Mn3Ta2Se8 (space group Pbam, No. 55) by r²SCAN -> Mn spin moment magnitude (with SOC) 3.35 Bohr magnetons, Ta spin moment magnitude (with SOC) 0.30 Bohr magnetons, total spin magnetic moment with spin-orbit coupling 9.01 μB per formula unit
Y6CrSb2 (space group P-62m, No. 189) by r²SCAN+rVV10 -> Cr spin moment magnitude (with SOC) 3.60 Bohr magnetons, total spin magnetic moment with spin-orbit coupling 0.77 μB per formula unit
Na2PuSn3Se6 (space group C2/m, No. 12) by r²SCAN+rVV10 -> Pu spin moment magnitude (with SOC) 4.20 Bohr magnetons
MnAmO3 (space group Pnma, No. 62) by r²SCAN+U -> Mn spin moment magnitude (with SOC) 3.35 Bohr magnetons, Am spin moment magnitude (with SOC) 5.20 Bohr magnetons, total spin magnetic moment with spin-orbit coupling 1.77 μB per formula unit
Ca3Am2Sb3O14 (space group C2/m, No. 12) by r²SCAN -> Am spin moment magnitude (with SOC) 4.83 Bohr magnetons, total spin magnetic moment with spin-orbit coupling 10.67 μB per formula unit
GdTe2 (space group P4/nmm) by r²SCAN+rVV10 -> Gd spin moment magnitude (with SOC) 7.02 Bohr magnetons
Cs2Li2VTe4 (space group C222, No. 21) by r²SCAN+rVV10 -> V spin moment magnitude (with SOC) 1.26 Bohr magnetons, total spin magnetic moment with spin-orbit coupling 1.02 μB per formula unit
Cs2Am3O6 (space group C2/m, No. 12) by r²SCAN -> Am spin moment magnitude (with SOC) 4.99 Bohr magnetons, total spin magnetic moment with spin-orbit coupling 16.49 μB per formula unit
TaNbS4 (space group P-6m2, No. 187) by r²SCAN+rVV10 -> Ta spin moment magnitude (with SOC) 0.29 Bohr magnetons, Nb spin moment magnitude (with SOC) 0.44 Bohr magnetons, total spin magnetic moment with spin-orbit coupling 1.46 μB per formula unit
UTaO5 (space group P2221, No. 17) by r²SCAN+U -> U spin moment magnitude (with SOC) 0.80 Bohr magnetons
YbCmS3 (space group Cmcm, No. 63) by r²SCAN -> Yb spin moment magnitude (with SOC) 0.63 Bohr magnetons, size of the spin moment μS per curium atom with spin-orbit interaction included 6.52 Bohr magnetons, total spin magnetic moment with spin-orbit coupling 5.98 μB per formula unit
CsRbPuO3 (space group C2/c, No. 15) by r²SCAN -> Pu spin moment magnitude (with SOC) 3.17 Bohr magnetons, total spin magnetic moment with spin-orbit coupling 3.86 μB per formula unit
Rb2ReI2Cl4 (space group C2/m, No. 12) by r²SCAN+rVV10 -> Re spin moment magnitude (with SOC) 1.77 Bohr magnetons
WOI3 (space group P42/mnm, No. 136) by r²SCAN+U+rVV10 -> W spin moment magnitude (with SOC) 0.46 Bohr magnetons
HfMn2 (space group P63/mmc, No. 194) by r²SCAN -> Hf spin moment magnitude (with SOC) 0.22 Bohr magnetons
Ba4FeRe2O12 (space group C2/m, No. 12) by r²SCAN+U -> Fe spin moment magnitude (with SOC) 3.50 Bohr magnetons
Tl3CeSb2S6 (space group C2/m, No. 12) by r²SCAN+rVV10 -> Ce spin moment magnitude (with SOC) 0.95 Bohr magnetons, total spin magnetic moment with spin-orbit coupling 0.98 μB per formula unit
FePtAl (space group Cmcm) by r²SCAN -> Fe spin moment magnitude (with SOC) 2.94 Bohr magnetons, total spin magnetic moment with spin-orbit coupling 2.82 μB per formula unit
Na2PbPuSe4 (space group P2/m) by r²SCAN+rVV10 -> Pu spin moment magnitude (with SOC) 4.06 Bohr magnetons
LaFeSn3 (space group I4mm, No. 107) by r²SCAN -> Fe spin moment magnitude (with SOC) 2.08 Bohr magnetons, total spin magnetic moment with spin-orbit coupling 1.31 μB per formula unit
FeTaSe3 (space group P21/m, No. 11) by r²SCAN+rVV10 -> Fe spin moment magnitude (with SOC) 2.71 Bohr magnetons, Ta spin moment magnitude (with SOC) 0.29 Bohr magnetons
AmReH9 (space group P63/mmc, No. 194) by r²SCAN -> Am spin moment magnitude (with SOC) 6.06 Bohr magnetons, total spin magnetic moment with spin-orbit coupling 6.86 μB per formula unit
MnCu2Au5 (space group Pbam) by r²SCAN -> Mn spin moment magnitude (with SOC) 4.18 Bohr magnetons
MgMnAu6 (space group C2/m, No. 12) by r²SCAN -> Mn spin moment magnitude (with SOC) 4.33 Bohr magnetons
UAs (space group R-3m) by r²SCAN -> U spin moment magnitude (with SOC) 2.29 Bohr magnetons, total spin magnetic moment with spin-orbit coupling 2.65 μB per formula unit
Ti6VBi (space group Amm2) by r²SCAN -> V spin moment magnitude (with SOC) 1.96 Bohr magnetons
Mn2AuN (space group P63/mmc) by r²SCAN -> Mn spin moment magnitude (with SOC) 3.42 Bohr magnetons
NpCl6 (space group R-3) by r²SCAN+rVV10 -> Np spin moment magnitude (with SOC) 1.23 Bohr magnetons
GdThB8 (space group Cmmm, No. 65) by r²SCAN -> Gd spin moment magnitude (with SOC) 6.95 Bohr magnetons
Rb2U2ZrSe6 (space group C2/m, No. 12) by r²SCAN+rVV10 -> U spin moment magnitude (with SOC) 2.36 Bohr magnetons, Zr spin moment magnitude (with SOC) 0.28 Bohr magnetons, total spin magnetic moment with spin-orbit coupling 5.78 μB per formula unit
Bi2CuRuO6 (space group P21/c, No. 14) by r²SCAN+U -> Ru spin moment magnitude (with SOC) 1.36 Bohr magnetons
GaTa4Te6Se2 (space group Imm2) by r²SCAN+rVV10 -> Ta spin moment magnitude (with SOC) 0.14 Bohr magnetons, total spin magnetic moment with spin-orbit coupling 0.96 μB per formula unit